First-principles data

* Ba₅Pd₅Pt (No. 38): r2SCAN volume of the unit cell 640.6 Å³, number of formula units Z 2